{"formula": "Mg2Ti3Pt23", "sg": "Pmmm, No. 47", "xc": "r2SCAN", "volume per atom [Å³/atom]": 15.1}
{"formula": "Sm3Au3Bi4", "sg": "I-43d", "case": "Sm on Au's site, in the growth that favours it most", "xc": "r2SCAN+rVV10 with HSE06 band edges", "defect formation energy with EF halfway between the VBM and CBM [eV]": 4.41}